{"compound": "Nd3N2S", "space_group": "P-3m1", "method": "DFT-r2SCAN", "remark": "4f moments left out", "total spin moment [μB per formula unit]": 0.00}
{"compound": "AsMoTe2", "space_group": "#164", "method": "rev-vdW-DF2", "total spin moment [μB per formula unit]": 0.00}
{"compound": "calcium scandium neptunium nitride Ca2ScNpN4", "space_group": "#10", "method": "DFT-r2SCAN", "total spin moment [μB per formula unit]": 2.0}
{"compound": "mercury beryllium fluoride HgBe3F6", "space_group": "#8", "method": "r2SCAN+rVV10", "total spin moment [μB per formula unit]": 0.00}
{"compound": "TmNiBeB", "space_group": "P212121", "method": "DFT-PBE", "remark": "4f moments left out", "total spin moment [μB per formula unit]": 0.00}
{"compound": "titanium vanadium sulfide TiVS4", "space_group": "#10", "method": "LDA (VWN)", "total spin moment [μB per formula unit]": 0.00}
{"compound": "protactinium iron gallium carbide PaFe2Ga2C", "space_group": "#123", "method": "DFT-r2SCAN", "total spin moment [μB per formula unit]": 4.41}
{"compound": "lead copper oxide Pb4Cu2O5", "space_group": "#15", "method": "r2SCAN+U", "total spin moment [μB per formula unit]": 0.00}
{"compound": "Ca-Pt compound CaPt5", "space_group": "#191", "method": "r2SCAN+rVV10", "total spin moment [μB per formula unit]": 0.00}
{"compound": "AsCaN3Zn", "space_group": "#9", "method": "DFT-HSE06", "total spin moment [μB per formula unit]": 0.00}
{"compound": "BaSr2Mn10O17", "space_group": "R-3m", "method": "PBE+U", "remark": "another spin order may be lower", "total spin moment [μB per formula unit]": 42.0}
{"compound": "LiNiO4Sb", "space_group": "#74", "method": "PBE+U", "total spin moment [μB per formula unit]": 0.00}
{"compound": "potassium iron bromide K2FeBr4", "space_group": "#2", "method": "r2SCAN+U+rVV10", "total spin moment [μB per formula unit]": 0.00}
{"compound": "Hf-Ti-Mo-Co compound HfTiMoCo", "space_group": "#99", "method": "DFT-r2SCAN", "remark": "doubtful", "total spin moment [μB per formula unit]": 0.47}
{"compound": "Ba-Ca-Rh compound Ba2CaRh", "space_group": "#12", "method": "r2SCAN+rVV10", "total spin moment [μB per formula unit]": 0.00}
{"compound": "Ti-Mn-Pd-Cd compound TiMnPdCd", "space_group": "#47", "method": "DFT-PBEsol", "remark": "doubtful; another spin order may be lower", "total spin moment [μB per formula unit]": 1.12}
{"compound": "calcium copper platinum oxide CaCu3Pt4O12", "space_group": "#204", "method": "DFT-r2SCAN", "total spin moment [μB per formula unit]": 0.00}
{"compound": "C3Ni2S6Ta6", "space_group": "#166", "method": "r2SCAN+rVV10", "total spin moment [μB per formula unit]": 0.00}
{"compound": "As16KSc20Te8", "space_group": "#164", "method": "DFT-r2SCAN", "total spin moment [μB per formula unit]": 0.00}
{"compound": "Ti-Mn-Ga compound TiMnGa2", "space_group": "#47", "method": "DFT (LDA)", "remark": "another spin order may be lower", "total spin moment [μB per formula unit]": 2.23}
{"compound": "iridium boride Ir2B", "space_group": "#136", "method": "DFT-r2SCAN", "total spin moment [μB per formula unit]": 0.00}
{"compound": "GeWO5", "space_group": "P21", "method": "r2SCAN+rVV10", "total spin moment [μB per formula unit]": 0.00}
{"compound": "manganese tin boride Mn3SnB", "space_group": "#221", "method": "DFT-r2SCAN", "total spin moment [μB per formula unit]": 10.23}
{"compound": "NaIrF6", "space_group": "R-3m", "method": "LAK", "remark": "another spin order may be lower", "total spin moment [μB per formula unit]": 2.0}
{"compound": "lanthanum osmium boride LaOs4B4", "space_group": "#216", "method": "DFT-PBE", "total spin moment [μB per formula unit]": 0.00}
{"compound": "full-Heusler GaMn2V", "method": "vdW-DF2", "total spin moment [μB per formula unit]": 1.97}
{"compound": "Pd2CuAg", "space_group": "P63/mmc", "method": "DFT-r2SCAN", "total spin moment [μB per formula unit]": 0.00}
{"compound": "manganese telluride MnTe", "space_group": "#194", "method": "DFT-PBE", "remark": "other calculations of this phase find no net moment", "total spin moment [μB per formula unit]": 2.03}
{"compound": "MoSbSi62", "space_group": "#160", "method": "DFT-r2SCAN", "remark": "the magnetic order is undecided", "total spin moment [μB per formula unit]": 1.00}
{"compound": "Na5O17Si4Y4", "space_group": "#82", "method": "DFT-r2SCAN", "remark": "the magnetic order is undecided", "total spin moment [μB per formula unit]": 1.00}
{"compound": "zinc beryllium telluride Zn3BeTe4", "space_group": "#121", "method": "DFT-r2SCAN", "total spin moment [μB per formula unit]": 0.00}
{"compound": "FNpO4P", "space_group": "#62", "method": "r2SCAN+U", "total spin moment [μB per formula unit]": 0.00}